Calculated properties

We ran r²SCAN+rVV10 on La(001) on TiC(001) (rock salt structure) and found that its work of separation (WoS) is 2.22 J/m2, its min(W_sep, 2γ_metal) is 1.68 J/m2, its equilibrium contact angle is 0 deg and its interfacial separation is 2.42 angstrom.
We ran r²SCAN with HSE06 band edges on a N_P center in skutterudite cobalt triphosphide (in the growth environment that most promotes this defect) and found that its defect formation energy with EF halfway between the VBM and CBM is 2.71 eV.
When potassium tetrachlorocobaltate (space group P21/m, No. 11) is calculated with r²SCAN+U+rVV10, the ΔE to next VB (same spin) is 0.00 eV.
We ran r2SCAN on CuZnRhO4 (space group Imma) (at 600 K) and found that its lattice thermal conductivity (κl) along [100] is 9.3 W/mK, its LTC along the b-axis is 12 W/mK and its LTC along the c-axis is 9.4 W/mK.
When a (103)-oriented tetragonal Ba2YCu3O6 surface (terminated by O over O and O) is calculated with r2SCAN, the E_vac − EF is 4.3 eV.
When Ag9Cu (space group Pmmm, No. 47) is calculated with EAM (force field), the lowest ω_opt(Γ) (< 0 if imaginary) is 23.40 cm⁻¹.
We ran PBEsol on cubic CaZrF6 (space group Fm-3m) (+2.4% biaxial strain in the (001) plane) and found that its strain-induced change in total energy is 10.12 meV per atom and its average in-plane stress (σxx + σyy)/2 (tensile > 0) is 3.224 GPa.
When a (110)-oriented ScZrIrAg surface (space group F-43m, No. 216) (film thickness 7.0 Å) is calculated with r2SCAN, the electronic DOS in a window of about ±0.2 eV centered on the Fermi energy is 0.715 states/eV per atom.
When strontium yttrium tantalate (space group C2/m, No. 12) is calculated with r2SCAN, the modulus of rigidity (G) is 73.4 GPa, the Young modulus is 189 GPa, the Poisson's coefficient ν is 0.29, the density ρ is 6.36 g/cm^3, the bulk modulus is 149 GPa and the universal anisotropy is 0.30.
When LaYZn2Ge2 (space group P63/mmc, No. 194) is calculated with r2SCAN, the width of the hyperbolic frequency range is 0.05 eV and the mean imaginary part of the interband dielectric function from 800 to 2500 nm is 21.
We ran r²SCAN+rVV10 on C10H14CoN8O2 (space group P-1, No. 2) and found that its antiferromagnetic ordering temperature is 1.2 K, its mean-field estimate of the ordering temperature is 5.6 K, its Curie–Weiss temperature is -5.5 K, its spin-wave bandwidth is 0.96 meV, its highest magnon speed is 1.0 km/s and its lowest spin-wave speed c_min is 0.09 km/s.
We ran r²SCAN+D3(BJ) on KAgSe (space group P4/nmm, No. 129) (+5.4% [001]/[110] shear strain) and found that its theoretical minimum direct energy gap is 0.981 eV.
We ran HSE06 on Bi vacancy in Bi3In5S12 (space group C2/m) (site 4i at 0.45 0 0.29) (remark: further charges may be stable) and found that its trap level Et − Ev (+1/−3) is 0.98 eV and its trap depth Ec − Et (+1/−3) is 1.10 eV.
We ran r2SCAN on LaCu2Zn5 (space group Immm, No. 71) and found that its plasma frequency ωp is 5.48 eV, its √⟨v_F²⟩ is 6.48 ×10⁵ m/s, its interconnect figure of merit ρλ is 11.2 ×10⁻¹⁶ Ω m², its ωp,min is 4.39 eV, its maximum Drude plasma frequency is 6.28 eV and its ρλ product along the best axis is 8.24 ×10⁻¹⁶ Ω m².
We ran r2SCAN on Zr6IrSe2 (space group P-62m, No. 189) and found that its ⟨V_Bader⟩(Zr) is 17.3 Å^3, its ⟨V_Bader⟩(Ir) is 27.2 Å^3 and its ⟨V_Bader⟩(Se) is 24.6 Å^3.
When a randomly substituted solid solution of Bi8Te6.75Se2.25 (space group R-3m, No. 166) is calculated with r²SCAN+rVV10, the formation energy per atom is -0.3 eV per atom.
When V4MnRu (space group P4/mmm, No. 123) is calculated with r2SCAN (remark: metallic, and in good metals electrons carry most of the heat), the B/G is 1.42, the compressional wave velocity is 6.19 km/s, the transverse wave speed cT is 3.73 km/s, the average sound speed v_avg is 4.12 km/s, the Debye temperature is 521 K and the theoretical minimum κL is 1.4 W/mK.
When a (110)-oriented Ti4MoTe4 surface (space group I4/m, No. 87) is calculated with r²SCAN+rVV10, the E_vac − EF is 3.8 eV.
We ran HSE06 on gadolinium titanium tantalate (space group P21/c, No. 14) and found that its theoretical bandgap energy is 4.8 eV.
When mobile electrons in ordered Mg0.5Cd0.5Te (space group Cm, No. 8) is calculated with HSE06+SOC, the Seebeck coefficient S at T = 600 K and doping concentration 1e+18 cm⁻³ is -345 uV/K, the Seebeck coefficient S at T = 600 K and doping concentration 1e+19 cm⁻³ is -163 uV/K and the Seebeck coefficient S at T = 600 K and doping concentration 1e+20 cm⁻³ is -51 uV/K.
When SbSiTe3 (space group R-3, No. 148) (at a temperature of 300 K) is calculated with r²SCAN+rVV10, the frequency at which the normalised accumulated lattice thermal conductivity for 100 nm crystallites reaches 50% is 33 cm⁻¹ and the frequency at which the normalised accumulated lattice thermal conductivity for 100 nm crystallites reaches 90% is 94 cm⁻¹.
When MnFe3PdNi5 (space group Pmm2, No. 25) is calculated with SevenNet-l3i5 (machine-learned potential), the G_VRH is 59.07 GPa, the VRH-averaged elastic modulus E is 161.1 GPa, the highest Gamma-point phonon wavenumber of the calculated cell is 270.6 cm⁻¹, the Poisson's ratio (Hill) is 0.363, the longitudinal acoustic velocity (polycrystalline average) is 5.592 km/s and the transverse elastic wave velocity in the polycrystal is 2.591 km/s.
We ran Boltzmann equation in r²SCAN+U on K9NaNi5O10 (space group I4) (temperature: 300) and found that its mean relative phonon linewidth at 300 K (BTE, r2SCAN+U) is 9.03 %.
When Lu3B5O12 (space group Pmna, No. 53) is calculated with r2SCAN, the Lu 5d orbital occupancy per atom is 1.1, the barycentre of the filled part of the Lu 5d band referenced to the valence band edge Ev is -3.26 eV, the Lu 4f orbital occupancy per atom is 14, the barycentre of the filled part of the Lu 4f band referenced to the valence band edge Ev is -1.87 eV, the B 2p orbital occupancy per atom is 1.0 and the barycentre of the filled part of the B 2p band referenced to the valence band edge Ev is -5.58 eV.
When ErYMgS4 (space group Imma, No. 74) is calculated with HSE06 (remark: 4f levels left out), the theoretical bandgap energy is 2.8 eV.
When Ni2FeO2(BO3) (space group Pbam) is calculated with r²SCAN+U shifted to the HSE06 gap, the a-axis refractive index at 589 nm is 2.16, the refractive index along the b axis at 589 nm is 2.06 and the nc(589 nm) is 2.18.
When WCoP (space group P21/m) is calculated with r2SCAN, the L* value is 77, the a* is 0.00, the CIELAB b* is 2 and the C*ab is 2.
When R-3m KErS2(0001) on P63/mmc MoSe2(0001), fit 2 is calculated with r²SCAN+rVV10, the work of interfacial separation is 0.306 J/m2, the shortest interatomic distance across the interface is 3.27 angstrom and the interface dipole is -2.84 eV.
When orthorhombic zinc germanium nitride (temperature: 300) is calculated with Boltzmann equation in PET-MAD, on a structure that the potential relaxed and DFT didn't, the coherence (tunnelling) conductivity normalised to total κL at 300 K (BTE, MLIP force constants) is 0.34 %, the four-phonon scattering rate normalized to the total rate for heat-carrying phonons at 300 K (BTE with MLP force constants) is 3.6 %, the phonon mean-free-path at a normalised accumulated thermal conductivity of 0.5 at 300 K (Peierls–Boltzmann equation, ML interatomic potential) is 448.5 nm, the BTE-calculated a-axis lattice thermal conductivity κL at T = 300 K using a machine learning potential (MLP) is 65.53 W/mK, the κph,b (300 K, MLIP + BTE) is 63.56 W/mK and the κL,c(300 K) from MLIP + phonon BTE is 70.20 W/mK.
We ran r2SCAN on Ag4SbSe5 (space group I4/m, No. 87) and found that its orbital-resolved DOS at EF for Ag 4d (eV⁻¹ per Ag atom) is 0.22, its orbital-resolved DOS at EF for Sb 5s (eV⁻¹ per Sb atom) is 0.18, its orbital-resolved DOS at EF for Sb 5p (eV⁻¹ per Sb atom) is 0.15 and its orbital-resolved DOS at EF for Se 4p (eV⁻¹ per Se atom) is 0.68.
We ran r2SCAN on HfPdCuAl (space group P-6m2, No. 187) and found that its dip position in the reflection spectrum is 410 nm and its reflectivity at the dip is 41 %.
When RbWOBr4 (space group C2, No. 5) is calculated with r²SCAN+rVV10, the largest site-resolved magnetic moment is 0.31 μ_B, the magnetization is 0.00 T and the ferromagnetic stabilization energy relative to the lowest competing magnetic order is -2 meV per magnetic atom.